## AgOCN (P21/m)
optB86b-vdW results
total spin moment: 0.00 μB/formula unit

## rock-salt EuS (Fm-3m)
HSEsol results
net moment per formula unit: 7.0 μB